DFT results

[HSE06+SOC] rhombohedral AgBiSe2 (R-3m): relaxation-time-normalized electrical conductivity of the undoped crystal at 300 K = 0.0018 ×10¹⁸ per Ω m s, relaxation-time-normalized electrical conductivity of the undoped crystal at 600 K = 0.24 ×10¹⁸ per Ω m s, relaxation-time-normalized electrical conductivity of the undoped crystal at 900 K = 1.6 ×10¹⁸ per Ω m s
[r2SCAN meta-GGA] OsCuPbO₅ (C2/c), Mössbauer signal from 189Os nuclei: δ(Os) relative to the ¹⁸⁹Ir source = -1.03 mm/s